DFT results

With r2SCAN, we obtain for Bi3TeO7 (C222_1) a states at the Fermi level of 0.14 per eV per atom. With r2SCAN, we obtain for La3Co4Ni2 (C2/m) a states at the Fermi level of 0.56 per eV per atom. Calculations on LaRh3Sn2 (Imma) with r2SCAN yield a states at the Fermi level of 0.18 per eV per atom. With r2SCAN, we obtain for La2MgSnC (P4/mmm) a states at the Fermi level of 0.16 per eV per atom. With r2SCAN, we obtain for V12Fe3Ni (Pmmm) a states at the Fermi level of 0.67 per eV per atom. With r²SCAN+rVV10, we obtain for Ba6Rh2As (C2/m) a states at the Fermi level of 0.49 per eV per atom. With r2SCAN, we obtain for MgRh2Zn (Fm-3m) a states at the Fermi level of 0.48 per eV per atom. Calculations on MgZr5Zn6 (Immm) with r2SCAN yield a states at the Fermi level of 0.52 per eV per atom.